Calculated properties

Task: estimate the r2SCAN+D3(BJ) result for MgCdZn2S4 (#160).
Answer: cell volume V (hexagonal axes) 514.0 Å³ and number of formula units Z 3

Q: What does SevenNet-0 (machine-learned potential) give for cubic Si3N4?
A: The cell volume V (56 atoms) is 472.8 Å³.

Q: What does DFT (r2SCAN) give for Zr3CN2 (#187)?
A: The cell volume V is 149.1 Å³ and the number of atoms in the cell is 12.

Q: What does SevenNet-0 (machine-learned potential) give for ordered Hf0.5Ti0.5O2 (#119)?
A: The cell volume V is 156.1 Å³, the number of atoms in the cell is 12 and the volume per atom is 13.01 Å³.

Task: estimate the DFT (r2SCAN) result for HgTiO3 (#148).
Answer: cell volume V (hexagonal axes) 371.1 Å³, number of formula units Z 6 and volume per atom 12.37 Å³

Task: estimate the DFT (r2SCAN) result for GeCPb6 (Cm).
Answer: cell volume V 467.2 Å³ and number of formula units Z 2

Task: estimate the MACE-MPA-0 (machine-learned potential) result for α-cristobalite SiO2 (P41212).
Answer: cell volume V 186.1 Å³ and number of atoms in the cell 12

Task: estimate the MACE-MPA-0+D3(BJ) (machine-learned potential) result for MgPbO2 (#99).
Answer: cell volume V 67.96 Å³ and number of atoms in the cell 4

Q: What does DFT-PBEsol give for Mg2C3 (#12)?
A: The cell volume V is 107.7 Å³ and the number of formula units Z is 2.

Task: estimate the DFT (LDA) result for Ta3V (#225).
Answer: cell volume V (16 atoms) 256.4 Å³

Task: estimate the MACE-MPA-0 (machine-learned potential) result for Ba4ZnAg2Al (#8) (remark: doubtful: it relaxed to a cell whose proportions differ from the given one's by over 8%).
Answer: cell volume V 1175 Å³ and number of formula units Z 4

Task: estimate the optB88-vdW result for HfSe2 (#194).
Answer: cell volume V (6 atoms) 154.7 Å³ and volume per atom 25.78 Å³